Calculated properties

Crystal, System, Method, Remark, ε_vert(+1→0) − E_VBM [eV], Vertical CTL (+1 → 0) depth from the CBM [eV], ε_vert(0→-1) − E_VBM [eV], Vertical CTL (0 → -1) depth from the CBM [eV], ε_vert(-1→0) − E_VBM [eV], Vertical CTL (-1 → 0) depth from the CBM [eV]
amorphous Al–O (40 at.% Al and 60 at.% O), "substitutional Ni on the Al site, site-averaged", HSE06, this method missed its lab check; a learned potential made the glass, 1.88, 3.61, 3.12, 2.34, 0.27, 5.20